{"formula": "Cd2Hg2SeTe3", "sg": "P3m1", "xc": "PBEsol", "cell volume [Å³]": 264.0, "number of formula units Z": 1, "volume per atom [Å³]": 32.99}